DFT results

formula & space group & case & functional & remark & result & measured \\
\hline
CuCr$_4$VSe$_8$ & F$\bar{4}$3m & - & r²SCAN shifted to the HSE06 gap & - & direct absorption coefficient at 589 nm 21 per μm; theoretical maximum power conversion efficiency of a 0.5 μm thick solar cell from direct absorption 21.3 % & - \\
Pm-3m ZrIr3(100) on Pm-3m SrTiO3(100) & - & - & r²SCAN+rVV10 & this method failed a lab check: work of separation & ideal work of separation (W$_{sep}$) 2.97 J m-2 & - \\
RbNp$_2$Br$_7$ & Cmmm & - & r²SCAN+rVV10 & - & DOS effective mass m$_d$* of the conduction band 7.0 mₑ; conduction band effective density of states N$_c$ at 300 K 4.6e+20 per cm³; spacing of the two lowest conduction bands in the spin channel of the CBM 0.00 eV; energy offset to the CBM of the other spin channel 0.79 eV; effective hole mass 4.8 mₑ; valence band DOS mass 3.1 mₑ & - \\
MgInSn & P2/m & - & r2SCAN & - & partial DOS of In 5s states at E$_F$ per eV and In atom 0.098; partial DOS of In 5p states at E$_F$ per eV and In atom 0.42; partial DOS of Sn 5s states at E$_F$ per eV and Sn atom 0.088; partial DOS of Sn 5p states at E$_F$ per eV and Sn atom 0.51 & - \\
Pd$_8$Cu$_2$Al & C2/m & - & r2SCAN & - & unsigned quadrupole coupling constant (QCC) of Al 1.86 MHz; max. NQR freq. (Al) 0.543 MHz & - \\
Ta(110)/RuGe(110) stack & - & - & r²SCAN+rVV10 with HSE06 band edges & this method failed a lab check: a barrier's change between two metals on one substrate & Schottky barrier to the conduction band 0.330 eV; Schottky barrier to the valence band 0.219 eV & - \\
Sr$_2$GaAlS$_5$ & Cmc2$_1$ & - & r²SCAN + spin-orbit coupling & - & r2SCAN gap with SOC 2.49 eV & - \\
Ca$_2$Pt$_3$CuSb$_4$ & P$\bar{4}$m2 & - & r2SCAN & - & volume-normalised absorption cross-section of a small spherical particle in water over 400–700 nm 20 μm²/μm³; volume-normalised absorption cross-section of a small spherical particle in water over 700–1350 nm 7.7 μm²/μm³ & - \\
Y4Al4O11 & P1 & - & r2SCAN & signs depend on the cell's orientation & piezoelectric coefficient e11 -0.20 C/m2; piezoelectric coefficient e12 0.30 C/m2; piezoelectric coefficient e13 0.01 C/m2; piezoelectric coefficient e14 -0.21 C/m2; piezoelectric coefficient e15 0.19 C/m2; piezoelectric coefficient e16 -0.03 C/m2 & - \\
CsPdBr3 & C2/m & - & SevenNet-0 (machine-learned potential) & doubtful: it relaxed to a cell whose proportions differ from the given one's by over 8% & wavenumber of the lowest-lying optical phonon at the Brillouin zone centre (negative if imaginary) 21.19 1/cm & - \\
TiFeCuAl & F-43m & - & r2SCAN & - & shortest Fe–Al bond length 2.58 Å; shortest Ti–Cu bond length 2.58 Å; shortest Ti–Fe bond length 2.58 Å & - \\
LiVCoAl & F$\bar{4}$3m & - & PET-OMat-S (machine-learned potential) & - & E$_f$ -0.28 eV atom⁻¹ & - \\
Nb$_6$NiAs$_2$ & P$\bar{6}$2m & - & r2SCAN & - & reflectivity (450 nm) 54 %; reflectivity (550 nm) 55 %; reflectivity (633 nm) 57 %; reflectivity (650 nm) 57 % & - \\
MnP (manganese phosphide) & P6$_3$/mmc & - & r2SCAN & - & ρ$_{calc}$ 5.06 g cm⁻³; cohesive energy of the solid 3.86 eV atom⁻¹; total DOS at the Fermi energy 0.524 per eV per atom & MnP (Pnma): density 5.776 g/cm³ (X-ray) \\
PrInO$_3$ (praseodymium indate) & Pnma & - & r2SCAN & - & square root of the per-axis mean-square displacement (MSD) of Pr at 0 K 0.033 Å; square root of the per-axis mean-square displacement (MSD) of In at 0 K 0.032 Å; square root of the per-axis mean-square displacement (MSD) of O at 0 K 0.058 Å & - \\
Mn$_5$(SO$_3$)$_2$(SO$_4$)(OH)$_4$·2H$_2$O & P2$_1$/m & - & HSE06 & - & calculated band-gap energy 4.80 eV & - \\
W3PdB3 & Cmcm & - & r2SCAN & metallic, and in good metals electrons carry most of the heat & ratio of bulk modulus to shear modulus 1.89; longitudinal sound velocity 6.09 km/s; transverse speed of sound 3.39 km/s; Debye sound velocity v$_D$ 3.78 km/s; Debye temperature θ$_D$ 505 K; κ$_{ph}$,min 1.4 W/(m·K) & - \\
InGaSb$_2$(001) [zincblende (100)] covered by CdSnAs$_2$(100), coincidence cell 3 & - & - & r²SCAN+rVV10 & - & distance between the closest film and substrate atoms 2.47 Å & - \\
MoCoP & P$\bar{6}$2m & - & r2SCAN & - & logarithmic derivative of the magnetic moment with respect to volume 10.3; bulk modulus B 267 GPa & - \\
Rb$_2$LiGaF$_6$ & R$\bar{3}$m & - & r2SCAN & - & zz component of the Li electric-field-gradient tensor in its principal axis system 0.059 ×10²¹ V/m²; lithium electric field gradient (EFG) asymmetry parameter 0.00; unsigned quadrupole coupling constant (QCC) of Li 0.057 MHz; max. NQR freq. (Li) 0.028 MHz & - \\
diamond cubic tin & - & Fe substitutional (Fe$_{Sn}$), with 3.12% iron & HSEsol & doubtful & spin polarization P close to the Fermi level 36.19 %; M$_{tot}$ per cell 4.846 μ_B & - \\
Si$_2$CN$_4$(100) covered by PtCoO$_2$(0001) & - & - & r²SCAN+rVV10 & - & shortest nearest-neighbor distance across the interface 2.01 Å; interface dipole Δ 0.0562 eV & - \\
a-(TeO$_2$)$_{0.8}$(Li$_2$O)$_{0.05}$(Nb$_2$O$_5$)$_{0.15}$ & - & - & r²SCAN+rVV10 & a learned potential made the glass & harmonic specific heat at 500 K 0.475 kJ/(kg K); harmonic specific heat at 600 K 0.491 kJ/(kg K) & - \\
Ni2PaTeO8 & Cmmm & - & r²SCAN+U & - & site-projected magnetic moment of Ni 1.57 μ_B; site-projected magnetic moment of Pa -0.04 μ_B & - \\